Formula	Space group	Functional	Colour CIELAB (L*)	Colour CIELAB (a*)	Colour CIELAB (b*)	Colour CIELAB (C*)
Mg4Au2Ga5	P2/m	r²SCAN	91	1	2	2